DFT results

| Crystal | Symmetry | System | Theory | Remark | Result |
|---|---|---|---|---|---|
| trigonal ordered Ga0.75Al0.25As0.5Sb0.5 | P3m1 | -3% biaxial strain in the (11-20) plane, other dimensions held | DFT (r2SCAN) | - | lowest optical phonon frequency at Γ (imaginary shown as negative) 33.56 1/cm |
| Ge(100) covered by RbO(013), fit 4 | - | - | r²SCAN+rVV10 | - | interfacial work of separation 0.489 J/m^2; shortest nearest-neighbour distance across the interface 3.56 angstrom; potential step due to the interface dipole -3.80 eV |
| I-42d AgInS2(101) on C2/c Ba2ZnO3(010) | - | - | r²SCAN+rVV10 with HSE06 band edges | - | E_v(film) - E_v(substrate) -0.313 eV; E_c(film) - E_c(substrate) -3.33 eV |
| cubic Co5 Fe1 S8 | F-43m | - | DFT (r2SCAN) | may be too low, without LO-TO splitting | highest phonon frequency ω_max 402 1/cm |
| tetragonal Mo1 O6 Pr2 | I41/acd | - | DFT (r2SCAN) | - | main component V_zz of the EFG tensor at Mo -10.8 ×10²¹ V/m²; electric field gradient asymmetry η at the molybdenum nucleus 0.00; modulus of the molybdenum nuclear quadrupole coupling e²Qq/h 5.76 MHz; highest NQR transition frequency for Mo 1.73 MHz |
| rhombohedral Br2 Sn2 Te1 | R-3m | - | r²SCAN+rVV10 | - | layer exfoliation energy 12.6 meV Å⁻²; layer exfoliation energy (ΔE_exf) 42 meV atom⁻¹; E_exf (lower-energy stacking) 12.9 meV Å⁻²; IE (monolayer) 5.96 eV |
| tetragonal Ag2 Ba2 F2 S1 Te1 | P4mm | - | r²SCAN with spin–orbit coupling | - | thermoelectric power of the undoped crystal at 900 K with density-of-states scattering -825 μV K⁻¹ |
| tetragonal B1 F5 Na2 | I41/amd | - | DFT (r2SCAN) | - | E_hull 43 meV atom⁻¹; atomisation energy per atom 4.67 eV atom⁻¹; calculated density 2.38 g/cc |